compound	symmetry	case	method	result	experimental value
AcTlF6	R-3	temperature: 300	PET-MAD, anharmonic (SCPH) (on a structure that the potential relaxed and DFT didn't)	lowest static frequency in the superlattice at 300 K by SCPH in a learned potential 20 cm⁻¹; static frequency of the softest mode that doubles the cell at 300 K by SCPH in a learned potential 30 cm⁻¹; static frequency of the lowest optical mode at Γ, if it's polar, at 300 K by SCPH in a learned potential 87 cm⁻¹; anharmonicity σ at 300 K by SCPH in a learned potential 0.31; vibrational free energy at 300 K by SCPH in a learned potential -2.7 meV per atom; temperature from which it is stable by SCPH in a learned potential 0.0 K	-
InCa2N	Cmcm	wavelength: 633, thickness: 10	DFT-PBEsol	least plasma energy over polarisations 0.53 eV; reflectance at 633 nm 47 %; plasmonic quality −ε1/ε2 at 633 nm 0.00; lightness L* 72; redness a* 1; yellowness b* -2	-
TiLi2Br6	P-31m	-	r2SCAN+rVV10	density 4.13 g/cm³; energy above competing phases 56 meV/atom; cohesive energy 3.35 eV/atom	-
TaCdS2	P63/mmc	-	DFT-PBEsol	volume 19.8 Å³ per atom	-
InAgS2	R-3m	-	DFT-r2SCAN	density 5.97 g/cm³; energy above competing phases 44 meV/atom; cohesive energy 3.33 eV/atom	InAgS2 (chalcopyrite, I-42d): density 5 g/cm³ (X-ray)
tantalum-doped WSe2 with a dopant concentration of 10^19.4 cm⁻³, grown at 1000 °C and anion share 0.1	-	-	VASP (PBEsol with hybrid band edges)	log10 of the holes per cm³ 18.40; acceptor level 0.158 eV; supersaturation -0.801 eV	-
CoLaGe2Si	I4mm	-	DFT-r2SCAN	density 6.86 g/cm³; energy above competing phases 78 meV/atom; cohesive energy 4.79 eV/atom; states at Fermi level 0.36 per eV per atom	-
TiCs2F6	P-3m1	-0.75% biaxial strain in the (0001) plane	PBE0	theoretical smallest direct gap 7.945 eV	-